DFT results

We ran HSE06 on Cu on Zn's site next to interstitial Zn in wurtzite ZnO in P63mc (remark: Cu_Zn–Zn_i(+2) has rearranged away from the named sites) and found that its charge-state transition level (+1/+2) referenced to the VBM is 0.60 eV and its charge-state transition level (+1/+2) under the CBM is 1.93 eV. When the point defect V_{Sb} in ScSbTe3 in Pnma, #62 is calculated with r²SCAN+rVV10 with HSE06 band edges, the charge-state transition level (−1/+1) referenced to the VBM is 0.23 eV, the charge-state transition level (−1/+1) under the CBM is 0.92 eV, the charge-state transition level (−3/−1) referenced to the VBM is 0.54 eV and the charge-state transition level (−3/−1) under the CBM is 0.61 eV. When O vacancy in SrLa2PtO5 in P4/mbm (site 2b at 0 0 0.5) is calculated with r²SCAN with HSE06 band edges (remark: further charges may be stable; The perfect crystal gains by a distortion that a defect or a carrier set off in another calculation, so it is probably unstable at 0 K, and these numbers are for the undistorted form), the charge-state transition level (0/+2) referenced to the VBM is 1.52 eV and the charge-state transition level (0/+2) under the CBM is 2.31 eV. We ran r²SCAN with HSE06 band edges on the point defect F_{O} in PdNa2O2 in Immm, #71 and found that its charge-state transition level (0/+1) referenced to the VBM is 1.44 eV, its charge-state transition level (0/+1) under the CBM is 1.67 eV, its charge-state transition level (−1/0) referenced to the VBM is 2.13 eV and its charge-state transition level (−1/0) under the CBM is 0.98 eV. We ran r²SCAN with HSE06 band edges on Ca on Zn's site in Ca2ZnN2 in I4/mmm and found that its charge-state transition level (0/+1) referenced to the VBM is 0.34 eV and its charge-state transition level (0/+1) under the CBM is 1.30 eV. We ran r²SCAN with HSE06 band edges on the point defect V_{O} in ordered Mg0.5Cd0.5O in R-3m, #166 (remark: further charges may be stable) and found that its charge-state transition level (+1/+2) referenced to the VBM is 2.07 eV, its charge-state transition level (+1/+2) under the CBM is 0.86 eV, its charge-state transition level (0/+1) referenced to the VBM is 2.29 eV and its charge-state transition level (0/+1) under the CBM is 0.64 eV. When the point defect F_{O} in Cs3IO5 in Cmcm, #63 (site 8g at 0.19 0.75 0.25) is calculated with DD-RSH-CAM, the charge-state transition level (0/+1) referenced to the VBM is 3.56 eV, the charge-state transition level (0/+1) under the CBM is 3.01 eV, the charge-state transition level (−1/0) referenced to the VBM is 4.27 eV and the charge-state transition level (−1/0) under the CBM is 2.30 eV. When F on O's site in NaCaSiO3(OH) in P21 (site 2a at 0.18 0.0 0.8) is calculated with r²SCAN with HSE06 band edges, the charge-state transition level (−1/+1) referenced to the VBM is 4.20 eV and the charge-state transition level (−1/+1) under the CBM is 2.10 eV. When a nearest-neighbor Mg_{Al}–V_{N} pair in wurtzite AlN in P63mc, #186 is calculated with HSE06, the charge-state transition level (+1/+2) referenced to the VBM is 1.21 eV, the charge-state transition level (+1/+2) under the CBM is 4.39 eV, the charge-state transition level (0/+1) referenced to the VBM is 1.47 eV, the charge-state transition level (0/+1) under the CBM is 4.13 eV, the charge-state transition level (−1/0) referenced to the VBM is 4.85 eV and the charge-state transition level (−1/0) under the CBM is 0.75 eV. When La on Hf's site next to Zr on Hf's site in HfO2 in Pca21 is calculated with HSE06, the charge-state transition level (−1/0) referenced to the VBM is 0.75 eV and the charge-state transition level (−1/0) under the CBM is 5.33 eV. We ran HSE06 on the point defect O_{P} in Sr3BO3P in P63/mmc, #194 and found that its charge-state transition level (0/+1) referenced to the VBM is 1.72 eV, its charge-state transition level (0/+1) under the CBM is 1.19 eV, its charge-state transition level (−1/0) referenced to the VBM is 2.49 eV and its charge-state transition level (−1/0) under the CBM is 0.42 eV. When the point defect F_{O} in FrScSe2O8 in P-3, #147 (site 2d at 1/3 2/3 0.13) is calculated with HSE06, the charge-state transition level (−1/+1) referenced to the VBM is 3.00 eV and the charge-state transition level (−1/+1) under the CBM is 3.22 eV.